Calculated properties

Within r2SCAN+rVV10, Sr(ClO$_{4}$)$_{2}$ [C2/c] is found to have a net magnetic moment of 0.00 μB per formula unit.

MnCuTe$_{2}$ [P$\bar{3}$m1] was studied in RPBE (remark: another spin order may be lower), where its net magnetic moment equals 4.07 μB per formula unit.

ZrIr$_{2}$Zn [Cmcm] was studied in r²SCAN, where its net magnetic moment equals 0.00 μB per formula unit.

Within r²SCAN, nickeline (NiAs) [P63/mmc] is found to have a net magnetic moment of 0.00 μB per formula unit.

Within GGA-PBE, Ga$_{2}$Te$_{5}$ [I4/m] is found to have a net magnetic moment of 0.00 μB per formula unit.

Within HSEsol, Hf$_{3}$Co$_{6}$AlIn$_{2}$ [Immm] (remark: another spin order may be lower) is found to have a net magnetic moment of 8.21 μB per formula unit.

RhNi$_{5}$Cu$_{6}$ [P2/m] was studied in HSE (remark: doubtful: the cells may be in different spin or electronic states, so their differences needn't come from the stated change; another spin order may be lower), where its net magnetic moment equals 4.83 μB per formula unit.

Er$_{2}$O$_{2}$Se [P$\bar{3}$m1] was studied in r²SCAN (remark: 4f moments left out), where its net magnetic moment equals 0.00 μB per formula unit.

Zr$_{2}$CO [Fd$\bar{3}$m] was studied in r²SCAN, where its net magnetic moment equals 0.00 μB per formula unit.

Within HSE, YbMn$_{2}$Ge$_{2}$ [I4/mmm] (remark: other calculations of this phase find no net moment) is found to have a net magnetic moment of 7.43 μB per formula unit.

MnIr [Cmmm] was studied in PBEsol+SOC (remark: not the ground state), where its net magnetic moment equals 1.36 μB per formula unit.

CrAu$_{2}$Pd [P4/mmm] was studied in HSE12 (remark: other calculations of this phase find no net moment), where its net magnetic moment equals 4.56 μB per formula unit.

Within LDA (VWN), MnIr$_{2}$Ge [Fm$\bar{3}$m] (remark: another spin order may be lower) is found to have a net magnetic moment of 4.82 μB per formula unit.

HgAs4 [P21/c] was studied in r2SCAN+rVV10, where its net magnetic moment equals 0.00 μB per formula unit.

LiTaMoO6 [P-421m] was studied in HSE, where its net magnetic moment equals 0.00 μB per formula unit.

Within r²SCAN, YHfB4 [P6/mmm] is found to have a net magnetic moment of 0.00 μB per formula unit.

Within r2SCAN+rVV10, CsNiIr2Te6 [P-31m] is found to have a net magnetic moment of 0.00 μB per formula unit.

Within HSE, SrBiO$_{3}$ [P2$_{1}$/c] is found to have a net magnetic moment of 0.00 μB per formula unit.

CuAl$_{3}$P$_{2}$Se$_{2}$ [P$\bar{4}$m2] was studied in r²SCAN, where its net magnetic moment equals 0.00 μB per formula unit.

BaZnO$_{2}$ [Cmcm] was studied in HSE, where its net magnetic moment equals 0.00 μB per formula unit.

Rb$_{3}$La$_{3}$NpS$_{8}$ [R$\bar{3}$m] was studied in r2SCAN+rVV10, where its net magnetic moment equals 0.00 μB per formula unit.

Within r²SCAN, CsYTe$_{2}$ [R$\bar{3}$m] is found to have a net magnetic moment of 0.00 μB per formula unit.

Within r²SCAN, NaNdS$_{2}$ [R$\bar{3}$m] (remark: 4f moments left out) is found to have a net magnetic moment of 0.00 μB per formula unit.

Within r2SCAN+rVV10, Co(ClO$_{4}$)$_{2}$ [R$\bar{3}$] (remark: the magnetic order is undecided) is found to have a net magnetic moment of 3.00 μB per formula unit.

NbNi$_{7}$ [Fm$\bar{3}$m] was studied in r²SCAN (remark: another spin order may be lower), where its net magnetic moment equals 2.19 μB per formula unit.

Cu$_{4}$CrBr$_{6}$Cl [F$\bar{4}$3m] was studied in r2SCAN+U, where its net magnetic moment equals 3.0 μB per formula unit.

Li$_{4}$MoPdSi$_{2}$ [P$\bar{4}$m2] was studied in GGA-PBEsol, where its net magnetic moment equals 0.00 μB per formula unit.

Within r²SCAN, Ag3O [P-3m1] (remark: the magnetic order is undecided) is found to have a net magnetic moment of 0.33 μB per formula unit.

Within r²SCAN, Ti3W2Si3C [P63/mcm] is found to have a net magnetic moment of 0.00 μB per formula unit.

Within r²SCAN, Ni2MnIn [Fm-3m] is found to have a net magnetic moment of 4.71 μB per formula unit.

Within r2SCAN+U, Rb$_{2}$NaCrF$_{6}$ [Fm$\bar{3}$m] is found to have a net magnetic moment of 3.0 μB per formula unit.

Within r²SCAN, KOsO$_{2}$(OH)$_{2}$ [C222$_{1}$] is found to have a net magnetic moment of 0.00 μB per formula unit.